CoRuNiGa3 in I4/mmm
functional: TM
remark: doubtful: it includes the strain energy of another functional's geometry
Co2NiGa3–Ru2NiGa3 mixing energy (P4/mmm endmembers as reference): -4.003 meV per atom